Computed values

SG4 predicts that CdS (space group #160) has a cell volume (hexagonal axes, 18 atoms) of 446.7 Å³.
DFT (PBEsol) predicts that Hf3NbO8 (space group #115) has a cell volume (Z = 1) of 128.2 Å³.
rev-vdW-DF2 gives ZrNbSn2Se8 (space group #6) a cell volume (Z = 1) of 308.5 Å³ and a volume per atom of 25.71 Å³.
r2SCAN meta-GGA predicts that TiCuAgF8 (space group #156) has a cell volume of 141.5 Å³ and a number of formula units Z of 1.
r2SCAN meta-GGA predicts that zhangpeishanite (BaClF) has a cell volume (6 atoms) of 140.5 Å³.
DFT (PBEsol) predicts that WPd2Cd (space group R-3m) has a cell volume (hexagonal axes, 12 atoms) of 188.8 Å³ and a volume per atom of 15.73 Å³.
r2SCAN meta-GGA gives LaScTa2Se8 (space group #8) a cell volume of 675.5 Å³ and a number of atoms in the cell of 24.
DFT-LDA predicts that AuSCl (space group #2) has a cell volume of 128.2 Å³ and a number of atoms in the cell of 6.
MACE-MPA-0 (machine-learned potential) gives Rb2MnHgCl6 (space group #148) (remark: not the ground state) a cell volume (hexagonal axes, 30 atoms) of 841.6 Å³.
PET-OMAD-S (machine-learned potential) predicts that ScNb (space group #166) has a cell volume (hexagonal axes, Z = 3) of 117.7 Å³.
DFT (PBE) gives TiGeO4 (space group #65) a cell volume (12 atoms) of 124.3 Å³.
HSE06 hybrid DFT predicts that ordered MgAu2Se1.5S2.5 (space group #1) has a cell volume of 285.9 Å³, a number of atoms in the cell of 14 and a volume per atom of 20.42 Å³.